Within WC, Al₂Cu₂S₂TeSe [P1] (remark: doubtful: it includes the strain energy of another functional's geometry) is found to have an energy of mixing from CuAlSTe and CuAlSSe in the Cc structure of 9.192 meV/atom.